PW91 run on AlBAs₂ (#156) finished: unit cell volume (Z = 2) = 148.5 Å³
r²SCAN run on LiIr₃O₆ (#58) finished: unit cell volume = 201.4 Å³, number of atoms in the cell = 20
HSE06 run on CsSrAs (#129) finished: cell volume V = 250.1 Å³, number of formula units Z = 2
optB86b-vdW run on Ge₄S₂SeTe (#6) finished: unit cell volume = 186.8 Å³, number of formula units Z = 1, volume per atom = 23.36 Å³
PBEsol run on platinum monogermanide (#186) finished: cell volume (4 atoms) = 67.23 Å³
optB86b-vdW run on BaInPdCd (R3m) finished: conventional cell volume (hexagonal axes) = 336.3 Å³, number of atoms in the cell = 12, volume per atom = 28.03 Å³
r2SCAN+rVV10 run on La₂PdSb₂ (#187) finished: unit cell volume = 147.9 Å³, number of formula units Z = 1
r2SCAN+SOC run on Au3BiS4 (I-42m) finished: unit-cell volume = 387.2 Å³, number of formula units Z = 2, volume per atom = 24.20 Å³
r²SCAN run on BaRh₃B₂ (#191) finished: volume of the conventional unit cell = 84.48 Å³, number of atoms in the cell = 6
PET-OMat-S (machine-learned potential) run on ordered Sn₀.₅Ge₀.₅N (#46) finished: volume of the conventional unit cell (16 atoms) = 229.9 Å³
PBEsol run on Ag2InAlSe4 (Fmm2) finished: unit-cell volume = 819.9 Å³, number of atoms in the cell = 32, volume per atom = 25.62 Å³
r2SCAN+D3(BJ)-ATM run on LiAg₃O₂ (#38) finished: unit cell volume (Z = 2) = 164.1 Å³
PET-OMat-S (machine-learned potential) run on ScGaB₂O₆ (#148) finished: unit-cell volume (hexagonal axes) = 287.9 Å³, number of formula units Z = 3, volume per atom = 9.596 Å³
r²SCAN run on AgP₂O₆ (#4) finished: volume of the conventional unit cell = 297.5 Å³, number of atoms in the cell = 18
PET-OMat-S (machine-learned potential) run on lutetium tantalate (#115) finished: cell volume V (6 atoms) = 67.49 Å³
r²SCAN run on Yb2Al4O (P-6m2) finished: volume of the unit cell = 132.1 Å³, number of atoms in the cell = 7